| crystal | space group | system | functional | result | measured |
|---|---|---|---|---|---|
| V2NiRh9 | P4/mmm | - | DFT (r2SCAN) | convex hull distance ΔE_hull 19 meV per atom; cohesive energy 5.52 eV per atom; density of states at the Fermi level 0.89 per eV per atom; γ_band 25.3 mJ/(mol K²); theoretical density 11.29 g/cm^3 | - |
| RuRhAl2 | P4/mmm | - | DFT-PBEsol | lowest zone-center optical phonon frequency (negative if imaginary) 152.9 cm-1; average linear CTE at 300 K 7.868 ppm/K; α⊥c(300 K) 7.492 ppm/K; αc at 300 K 8.618 ppm/K; Grüneisen coefficient at a temperature of 300 K 1.820; Cp at 300 K 90.44 J/(mol K) | - |
| BaNi3Ge2 | P63/mmc | - | DFT (r2SCAN) | convex hull distance ΔE_hull 22 meV per atom; cohesive energy 4.37 eV per atom; density of states at the Fermi level 0.54 per eV per atom; γ_band 7.62 mJ/(mol K²); theoretical density 7.16 g/cm^3 | - |
| PtAg2Zn | P4/mmm | - | DFT (r2SCAN) | convex hull distance ΔE_hull 124 meV per atom; cohesive energy 3.41 eV per atom; density of states at the Fermi level 0.23 per eV per atom; γ_band 2.16 mJ/(mol K²); theoretical density 12.61 g/cm^3; formation energy with SOC -0.174 eV per atom | - |
| Sc4ZrNi5 | P4/mmm | - | DFT (r2SCAN) | convex hull distance ΔE_hull 28 meV per atom; cohesive energy 4.94 eV per atom; density of states at the Fermi level 0.73 per eV per atom; γ_band 17.2 mJ/(mol K²); theoretical density 5.93 g/cm^3 | - |
| GaSi3C3N | R3m | - | a learned potential, harmonic, on a structure that the potential relaxed and DFT didn't | ω_upper/ω_lower of the lowest phonon gap (MLIP, 1 if none) 1.02; zero-point energy from a machine-learned potential 105.1 meV per atom; harmonic lattice entropy at 298 K from ML force field phonons 79.2 J/(mol K) | - |
| Ti4Au3Zn2 | C2/m | - | DFT (r2SCAN) | convex hull distance ΔE_hull 97 meV per atom; cohesive energy 3.87 eV per atom; density of states at the Fermi level 0.51 per eV per atom; γ_band 10.89 mJ/(mol K²); theoretical density 10.39 g/cm^3; formation energy with SOC -0.339 eV per atom | - |
| cubic Gd2Ge2O7 | - | - | DFT (r2SCAN) | vibrational entropy S_vib at T = 50 K 13 J/(mol K); vibrational entropy S_vib at T = 100 K 47 J/(mol K); vibrational entropy S_vib at T = 200 K 129 J/(mol K); vibrational entropy S_vib at T = 298 K 202 J/(mol K); vibrational entropy S_vib at T = 600 K 365 J/(mol K); vibrational entropy S_vib at T = 1000 K 498 J/(mol K) | - |
| hcp Cu | - | - | PET-OMAD-S (machine-learned potential) | absolute entropy at 298.15 K 32.11 J/(mol K) | Cu (native copper, Fm-3m): standard entropy 33.15 J/(mol K) (298 K) |
| PdAl | - | - | DFT (r2SCAN) | ΔV/V on formation from the elements -6.68 %; enthalpy of formation -180.16 kJ/mol; energy relative to competing phases -19.44 kJ/mol | - |
| Sc2Zn3Ga | Pmm2 | - | DFT (r2SCAN) | convex hull distance ΔE_hull 19 meV per atom; cohesive energy 3.04 eV per atom; density of states at the Fermi level 0.51 per eV per atom; γ_band 7.20 mJ/(mol K²); theoretical density 5.73 g/cm^3 | - |
| CaLaIr2Ga | Imm2 | - | DFT (r2SCAN) | convex hull distance ΔE_hull 0.0 meV per atom; cohesive energy 5.37 eV per atom; density of states at the Fermi level 0.56 per eV per atom; γ_band 6.65 mJ/(mol K²); theoretical density 9.88 g/cm^3; formation energy with SOC -0.733 eV per atom | - |
| InAl3P3As | Pmm2 | - | DFT-PBEsol | lowest zone-center optical phonon frequency (negative if imaginary) 70.11 cm-1; average linear CTE at 300 K 3.345 ppm/K; Grüneisen coefficient at a temperature of 300 K 0.486; Cp at 300 K 172.48 J/(mol K); absolute entropy at 298.15 K 205.28 J/(mol K) | - |
| K2U2ZrSe6 | C2/m | - | r²SCAN+rVV10 | convex hull distance ΔE_hull 18 meV per atom; cohesive energy 4.89 eV per atom; density of states at the Fermi level 0.10 per eV per atom; γ_band 2.6 mJ/(mol K²); theoretical density 5.51 g/cm^3; formation energy with SOC -1.599 eV per atom | - |
| Mg3Ga5 | Cmcm | - | DFT (r2SCAN) | convex hull distance ΔE_hull 21 meV per atom; cohesive energy 2.55 eV per atom; density of states at the Fermi level 0.22 per eV per atom; γ_band 4.08 mJ/(mol K²); theoretical density 4.60 g/cm^3 | - |
| CeBiOS2 | P4/nmm | - | r²SCAN+rVV10 | convex hull distance ΔE_hull 6 meV per atom; cohesive energy 5.13 eV per atom; density of states at the Fermi level 0.73 per eV per atom; γ_band 8.65 mJ/(mol K²); theoretical density 6.57 g/cm^3; formation energy with SOC -1.914 eV per atom | - |
| Sc4Ni2PdAg | R-3m | - | DFT (r2SCAN) | convex hull distance ΔE_hull 38 meV per atom; cohesive energy 4.54 eV per atom; density of states at the Fermi level 0.64 per eV per atom; γ_band 12.16 mJ/(mol K²); theoretical density 6.14 g/cm^3 | - |
| HoCoSi2 | Cmcm | - | DFT (r2SCAN) | convex hull distance ΔE_hull 0.0 meV per atom; density of states at the Fermi level 0.44 per eV per atom; γ_band 4.12 mJ/(mol K²); theoretical density 7.33 g/cm^3 | - |
| Mg2Ir3Sn2 | R-3m | - | DFT (r2SCAN) | convex hull distance ΔE_hull 47 meV per atom; cohesive energy 4.83 eV per atom; density of states at the Fermi level 0.49 per eV per atom; γ_band 8.12 mJ/(mol K²); theoretical density 11.56 g/cm^3; formation energy with SOC -0.332 eV per atom | - |
| ordered BaIn3.5Ga0.5 | P-4m2 | - | DFT (r2SCAN) | convex hull distance ΔE_hull 16 meV per atom; cohesive energy 2.87 eV per atom; density of states at the Fermi level 0.28 per eV per atom; γ_band 3.30 mJ/(mol K²); theoretical density 6.47 g/cm^3 | - |
| δ′-NbN | - | at a pressure of 10 GPa | PET-OMAD-S (machine-learned potential) | absolute entropy at 298.15 K 30.38 J/(mol K) | NbN (phase not stated) at ambient pressure: standard entropy 8.25 cal/(mol K) (298 K) |
| Cu9Ga4 with 4 of 36 Cu atoms replaced by Pt | - | - | DFT (r2SCAN) | ΔV/V on formation from the elements -9.40 %; enthalpy of formation -0.197 eV/atom; energy relative to competing phases 0.0076 eV/atom | - |
| TiTa2AgZnSn2Ge | I4 | - | PET-OMat, harmonic, on a structure that the potential relaxed and DFT didn't | ω_upper/ω_lower of the lowest phonon gap (MLIP, 1 if none) 1; zero-point energy from a machine-learned potential 25.9 meV per atom; harmonic lattice entropy at 298 K from ML force field phonons 306.4 J/(mol K) | - |
| LaRh2In4 | Pnma | - | DFT (r2SCAN) | convex hull distance ΔE_hull 43 meV per atom; cohesive energy 4.08 eV per atom; density of states at the Fermi level 0.61 per eV per atom; γ_band 10.01 mJ/(mol K²); theoretical density 8.81 g/cm^3 | - |